| Formula | Symmetry | Case | Method | Remark | Result | experiment |
|---|---|---|---|---|---|---|
| tetragonal Be4BaLi2O6 | P4/ncc, #130 | - | r²SCAN | - | rms displacement at 298 K (Li, c) 0.109 Å; rms displacement at 298 K (Li, perpendicular to c) 0.106 Å; rms displacement at 298 K (Ba, c) 0.081 Å; rms displacement at 298 K (Ba, perpendicular to c) 0.077 Å; rms displacement at 298 K (Be, c) 0.068 Å; rms displacement at 298 K (Be, perpendicular to c) 0.072 Å | - |
| monoclinic Cu2LuLaO5 | Cm, #8 | +2.4% uniaxial strain parallel to [010] | r²SCAN | - | volume 13.0 Å³ per atom | - |
| orthorhombic Al3Co | Pnma, #62 | - | r²SCAN | - | shear modulus 56.6 GPa; Young's modulus 148 GPa; Poisson ratio 0.31; density 4.14 g/cm³; hydrostatic bulk modulus 123 GPa; universal anisotropy index 2.4 | - |
| monoclinic C14H10MnN6O4 | Cc, #9 | - | r2SCAN+rVV10 | - | electron mass (at 2° from a) 7.3 m_e; electron mass (along b) 8.6 m_e; electron mass (at 2° from the normal to the ab plane) 25 m_e | - |
| cubic TiZrBa2O6 | Fm-3m, #225 | Ba 3d5/2 XPS peak | HSE06 | - | binding energy from the valence band top 772.82 eV | - |
| melt-quenched amorphous Si0.5B0.21La0.17Sr0.12Ox | - | - | r2SCAN+rVV10 | a learned potential made the glass | harmonic heat capacity (500 K) 0.699 J/(g K); harmonic heat capacity (600 K) 0.740 J/(g K) | - |
| melt-quenched amorphous ZrTeOx (Zr:Te = 35:65) | - | - | r2SCAN+rVV10 | a learned potential made the glass | density 5.35 g/cm³ | - |
| monoclinic Dy2PmK3S6 | C2/m, #12 | - | HSE06 | 4f levels left out | calculated least direct gap 3.58 eV | - |
| Hf4GaGe | I422 | - | PBEsol with spin–orbit coupling | - | highest phonon energy 31 meV | - |
| monoclinic Al3GaN2As2 | Cm, #8 | ε_biax = -1% in the (010) plane | r²SCAN | - | energy relative to the unstrained cell 2.078 meV/atom; mean in-plane stress, positive in tension -2.088 GPa | - |
| Tb2PbTe | I41/amd | - | r2SCAN+rVV10 | - | density 9.05 g/cm³; energy above competing phases -24 meV/atom; states at Fermi level 0.15 per eV per atom | - |
| trigonal Mn13Si2I24 | P-3, #147 | - | r2SCAN+U+rVV10 | - | shear modulus 10 GPa; Young's modulus 26 GPa | - |
| rhombohedral InHgPdBa | R3m, #160 | - | LDA | - | lowest optical phonon at the zone centre (negative if imaginary) 47.95 cm⁻¹ | - |
| orthorhombic Ni2Co2MgY | Imm2, #44 | - | r²SCAN | - | magnetic moment 0.57 μB per atom | - |
| orthorhombic HgTlCl3 | Pnma, #62 | - | BLYP | it relaxed far from the starting structure | formation energy -0.80 eV per atom | - |
| B1 MgO | - | +1.5% uniaxial strain parallel to [111] | HSE06 | - | calculated band gap 6.46 eV | unstrained MgO (Fm-3m): band gap = 7.8 eV (direct) |